DFT results

formula; space group; theory; unit cell volume (16 atoms) [Å³]; volume per atom [Å³]
AuGaSTe; No. 24; MS-PBEl; 415.0; 25.94